First-principles data

DFT-PBEsol predicts that monoclinic Ni4Ir4ZrHf3 (Cm) has a calculated E_gap of 0.00 eV.